Computed values

When RbIn2TiBr6 (P-1) is calculated with r2SCAN+U+rVV10, the average volume per atom is 34.6 A^3/atom.

We ran DFT-r2SCAN on CaCd2As2 (P-3m1) and found that its enthalpy of formation is -0.75 eV atom⁻¹.

When NaCuS (P-6m2) is calculated with DFT-HSE06, the calculated direct band gap is 1.482 eV.

When Cr2InB2 (Cmmm) is calculated with DFT-PBEsol, the density of states within about 0.4 eV of the Fermi energy is 0.724 states/eV per atom, the Hill-averaged shear modulus GH is 97.18 GPa, the E_VRH is 250.3 GPa, the highest phonon frequency at q = 0 for the cell used in the calculation is 906.1 cm-1, the ν_VRH is 0.288 and the vL (polycrystal) is 6.573 km s⁻¹.

When InHS (C2/m) is calculated with r2SCAN+rVV10, the first-neighbor distance r(H–H) is 0.75 Å and the distance between the nearest indium and sulfur atoms is 2.52 Å.

We ran DD-r2SCANH on MgGa4O7 (C2/c) (under 3 GPa) and found that its calculated direct band gap is 6.322 eV.

We ran r2SCAN+D3(BJ) on a nanosheet of Hf2Ti2VSe10 (C2/m) (1-layer) and found that its cleavage energy Ecl is 0.39 J m⁻².

We ran WC on Pt2NiCu9 (Cmmm) and found that its density of states within about 0.4 eV of the Fermi energy is 0.581 states/eV per atom.

When Ca3PdSb2 (Pnma) is calculated with r2SCAN+rVV10 shifted to the HSE06 gap, the calculated absorption onset relative to the band gap is 0.23 eV, the lowest photon energy with direct absorption coefficient α_dir ≥ 10 μm⁻¹ is 1.57 eV, the direct absorption coefficient at 589 nm is 24 per μm and the ideal solar cell efficiency for a 0.5 μm thick absorber with direct absorption only is 16.6 %.

We ran r2SCAN + SOC on In3AsSe3 (Pmn21) and found that its SOC-induced valence-band spin splitting is 1 meV, its conduction-band spin splitting is 0.00 meV and its SOC-induced spin-splitting parameter α (conduction band) is 0.05 eV Å.

We ran HSE06 + SOC on the AlAs/GaAsSb (Sb fraction 0.1875) heterojunction, (001) orientation, at the in-plane lattice constant of In0.5Al0.5P and found that its conduction band lineup (GaAs0.8125Sb0.1875 measured from AlAs) is -0.123 eV, its valence band lineup (AlAs measured from GaAs0.8125Sb0.1875) is -0.880 eV, its calculated band gap of AlAs is 1.979 eV and its calculated band gap of GaAs0.8125Sb0.1875 is 0.977 eV.

We ran r2SCAN+rVV10 on AsN2Se2 (C2/m) (remark: metallic, and in good metals electrons carry most of the heat) and found that its ratio of bulk modulus to shear modulus is 2.13, its compressional wave velocity is 2.82 km s⁻¹, its transverse speed of sound is 1.52 km s⁻¹, its Debye velocity is 1.69 km s⁻¹, its θD is 179 K and its minimum lattice thermal conductivity is 0.41 W m⁻¹ K⁻¹.

When VW3Se8 (P-6m2) (at 300 K) is calculated with r2SCAN+rVV10, the median velocity of phonons carrying heat along the worst-conducting direction is 1.2 km s⁻¹ and the median relaxation time τ of the heat carriers in the most thermally resistive direction is 150 ps.

We ran DFT-r2SCAN on MgZrPd2Ga2 (P-3m1) and found that its (ρλ)_max (worst transport axis) is 11.4 ×10⁻¹⁶ Ω m².

When a TiAl contact to InAlP2(001) is calculated with DFT-r2SCAN, the interfacial energy is -0.13 J m⁻².

We ran HSE06 + SOC on AgAsS (Pnma) and found that its ratio of c-axis electrical conductivity to relaxation time at 300 K without doping is 7.6e-06 ×10¹⁸ per Ω m s, its ratio of c-axis electrical conductivity to relaxation time at 600 K without doping is 0.0064 ×10¹⁸ per Ω m s and its ratio of c-axis electrical conductivity to relaxation time at 900 K without doping is 0.079 ×10¹⁸ per Ω m s.